DFT results

Within r2SCAN+D3(BJ), Sn2VSe5S (Cm) is found to have a mean distance from the V site to its 6 nearest neighbours of 2.517 Å.